Computed values

When BeGeAs2 (I-42d) is calculated with the RPA on a second structure type (on r²SCAN's orbitals), the relative energy of the α-NaFeO2-type form by the RPA is 492 meV per atom and the absolute RPA energy difference from the α-NaFeO2-type form is 492 meV per atom.